Calculated properties

* Na2ZrAs2 (space group P-3m1): GGA-PBEsol lowest optical phonon frequency at Γ (imaginary shown as negative) 119.5 cm^-1
* Al2SiTe (space group I-42d), sheared by +2.25% between the [001] and [100] axes: PET-OMat-S (machine-learned potential) lowest optical phonon frequency at Γ (imaginary shown as negative) 73.21 cm^-1
* Pd5Ag3 (space group Cmmm), +0.8% uniaxial strain along [010]: r²SCAN lowest optical phonon frequency at Γ (imaginary shown as negative) 86.92 cm^-1
* HfRu4Pt (space group F-43m), in the HfCo4Pt lattice: SevenNet-l3i5 (machine-learned potential) lowest optical phonon frequency at Γ (imaginary shown as negative) -36.60 cm^-1
* Co2Ni3Ag (space group P4/mmm), +1.5% biaxial strain in the (001) plane: SevenNet-0 (machine-learned potential) lowest optical phonon frequency at Γ (imaginary shown as negative) 70.27 cm^-1
* Pb2ZrO2Se2 (space group I4/mmm): GGA-PBEsol lowest optical phonon frequency at Γ (imaginary shown as negative) 30.93 cm^-1, ⟨ε_∞⟩ 13.23, direction-averaged n(0) 3.637
* BaGaAlSe4 (space group P4/nbm): MACE-MPA-0 (machine-learned potential) lowest optical phonon frequency at Γ (imaginary shown as negative) 35.57 cm^-1
* Pt2NiSi6 (space group P-3m1): SevenNet-l3i5 (machine-learned potential) lowest optical phonon frequency at Γ (imaginary shown as negative) 41.12 cm^-1